{"formula": "ZnSc2O4", "sg": "Fd-3m", "case": "carriers: electrons, per-atom: 0.1", "xc": "r2SCAN", "superconducting temperature with 0.1 electrons per atom in r2SCAN [K]": 1.9, "superconducting temperature by anisotropic theory with 0.1 electrons per atom in r2SCAN [K]": 2.2, "electron-phonon coupling λ with 0.1 electrons per atom in r2SCAN": 0.42, "logarithmic mean energy of the phonons that couple with 0.1 electrons per atom in r2SCAN [meV]": 34.0}